Calculated properties

According to HSE06 with spin–orbit coupling, electrons in AlSnSe [R-3m] has a maximum power factor divided by relaxation time at 300 K of 19 ×10¹⁰ W/(m K² s), a maximum power factor divided by relaxation time at 600 K of 33 ×10¹⁰ W/(m K² s) and a maximum power factor divided by relaxation time at 900 K of 46 ×10¹⁰ W/(m K² s).

At the HSE06 with spin–orbit coupling level, holes in MgScRhO4 [Imma] shows a maximum power factor divided by relaxation time at 300 K of 5.3 ×10¹⁰ W/(m K² s), a maximum power factor divided by relaxation time at 600 K of 17 ×10¹⁰ W/(m K² s) and a maximum power factor divided by relaxation time at 900 K of 27 ×10¹⁰ W/(m K² s).

According to r2SCAN with spin–orbit coupling, hole carriers in Cd$_{7}$ZnTe$_{8}$ [No. 216] (remark: The undoped crystal's own electrons and holes change the coefficient by 10 μV/K or more up to 10¹⁸ per cm³ at 900 K, and the second set's often at heavier doping and lower temperature too. Those values hang on the gap, and on giving electrons and holes the same relaxation time. r2SCAN usually makes a gap too narrow. HSE06 gives these bands a gap of 1.32 eV) has a maximum power factor divided by relaxation time at 300 K of 5.9 ×10¹⁰ W/(m K² s), a maximum power factor divided by relaxation time at 600 K of 16 ×10¹⁰ W/(m K² s) and a maximum power factor divided by relaxation time at 900 K of 28 ×10¹⁰ W/(m K² s).

According to HSE06 with spin–orbit coupling, holes in Nb2Co2GaBi [I-42d] has a maximum power factor divided by relaxation time at 300 K of 22 ×10¹⁰ W/(m K² s), a maximum power factor divided by relaxation time at 600 K of 45 ×10¹⁰ W/(m K² s) and a maximum power factor divided by relaxation time at 900 K of 53 ×10¹⁰ W/(m K² s).

At the r2SCAN with spin–orbit coupling level, hole carriers in CaZn$_{2}$N$_{2}$ [No. 164] shows a maximum power factor divided by relaxation time at 300 K of 9.0 ×10¹⁰ W/(m K² s), a maximum power factor divided by relaxation time at 600 K of 32 ×10¹⁰ W/(m K² s) and a maximum power factor divided by relaxation time at 900 K of 59 ×10¹⁰ W/(m K² s).

According to HSE06 with spin–orbit coupling, hole carriers in CaAuScSe$_{3}$ [No. 11] has a maximum power factor divided by relaxation time at 300 K of 5.7 ×10¹⁰ W/(m K² s), a maximum power factor divided by relaxation time at 600 K of 12 ×10¹⁰ W/(m K² s) and a maximum power factor divided by relaxation time at 900 K of 15 ×10¹⁰ W/(m K² s).

At the r2SCAN with spin–orbit coupling level, holes in Y3BiO7 [P-1] shows a maximum power factor divided by relaxation time at 300 K of 9.0 ×10¹⁰ W/(m K² s), a maximum power factor divided by relaxation time at 600 K of 12 ×10¹⁰ W/(m K² s) and a maximum power factor divided by relaxation time at 900 K of 12 ×10¹⁰ W/(m K² s).

According to HSE06 with spin–orbit coupling, hole carriers in CaBi$_{2}$B$_{4}$O$_{10}$ [No. 2] has a maximum power factor divided by relaxation time at 300 K of 10 ×10¹⁰ W/(m K² s), a maximum power factor divided by relaxation time at 600 K of 9.8 ×10¹⁰ W/(m K² s) and a maximum power factor divided by relaxation time at 900 K of 8.9 ×10¹⁰ W/(m K² s).

At the r2SCAN with spin–orbit coupling level, holes in hexagonal WO3 [P6/mmm] (remark: The undoped crystal's own electrons and holes change the coefficient by 10 μV/K or more up to 10¹⁸ per cm³ at 600 K and up to 10¹⁹ at 900 K, and the second set's often at heavier doping and lower temperature too. Those values, of which some even have their sign reversed, hang on the gap, and on giving electrons and holes the same relaxation time. r2SCAN usually makes a gap too narrow. HSE06 gives these bands a gap of 1.68 eV) shows a maximum power factor divided by relaxation time at 300 K of 25 ×10¹⁰ W/(m K² s), a maximum power factor divided by relaxation time at 600 K of 49 ×10¹⁰ W/(m K² s) and a maximum power factor divided by relaxation time at 900 K of 67 ×10¹⁰ W/(m K² s).

According to HSE06 with spin–orbit coupling, negative charge carriers (e⁻) in MgZnS$_{2}$ [No. 160] has a maximum power factor divided by relaxation time at 300 K of 2.0 ×10¹⁰ W/(m K² s), a maximum power factor divided by relaxation time at 600 K of 5.4 ×10¹⁰ W/(m K² s) and a maximum power factor divided by relaxation time at 900 K of 9.6 ×10¹⁰ W/(m K² s).

According to r2SCAN with spin–orbit coupling, electrons in BiInSeS2 [P21/m] (remark: The undoped crystal's own electrons and holes change the coefficient by 10 μV/K or more up to 10¹⁸ per cm³ at 900 K, and the second set's often at heavier doping and lower temperature too. Those values hang on the gap, and on giving electrons and holes the same relaxation time. r2SCAN usually makes a gap too narrow. HSE06 gives these bands a gap of 1.35 eV) has a maximum power factor divided by relaxation time at 300 K of 4.1 ×10¹⁰ W/(m K² s), a maximum power factor divided by relaxation time at 600 K of 11 ×10¹⁰ W/(m K² s) and a maximum power factor divided by relaxation time at 900 K of 15 ×10¹⁰ W/(m K² s).

According to HSE06 with spin–orbit coupling, negative charge carriers (e⁻) in PNF$_{2}$ [No. 36] has a maximum power factor divided by relaxation time at 300 K with a Seebeck coefficient magnitude of at least 100 μV/K of 3.4 ×10¹⁰ W/(m K² s).

According to r2SCAN with spin–orbit coupling, hole carriers in In$_{4}$Se$_{3}$ [No. 58] (remark: The undoped crystal's own electrons and holes change the coefficient by 10 μV/K or more up to 10¹⁸ per cm³ at 600 K and up to 10¹⁹ at 900 K, and the second set's often at heavier doping and lower temperature too. Those values, of which some even have their sign reversed, hang on the gap, and on giving electrons and holes the same relaxation time. r2SCAN usually makes a gap too narrow. HSE06 gives these bands a gap of 0.59 eV) has a maximum power factor divided by relaxation time at 300 K of 3.4 ×10¹⁰ W/(m K² s), a maximum power factor divided by relaxation time at 600 K of 6.7 ×10¹⁰ W/(m K² s) and a maximum power factor divided by relaxation time at 900 K of 10 ×10¹⁰ W/(m K² s).

At the HSE06 with spin–orbit coupling level, negative charge carriers (e⁻) in CaAg$_{2}$MgF$_{6}$ [No. 14] shows a maximum power factor divided by relaxation time at 900 K of 15 ×10¹⁰ W/(m K² s).

According to HSE06 with spin–orbit coupling, hole carriers in LiSrSbS$_{3}$ [No. 14] has a maximum power factor divided by relaxation time at 300 K of 6.2 ×10¹⁰ W/(m K² s), a maximum power factor divided by relaxation time at 600 K of 15 ×10¹⁰ W/(m K² s) and a maximum power factor divided by relaxation time at 900 K of 19 ×10¹⁰ W/(m K² s).

According to HSE06 with spin–orbit coupling, holes in Sr2CaS3 [P-3m1] has a maximum power factor divided by relaxation time at 300 K of 8.7 ×10¹⁰ W/(m K² s).